Simulation summary

amorphous Ti63W23B14 by r2SCAN (remark: a learned potential made the glass; some cells are partly ordered) -> density 8.02 g/cm³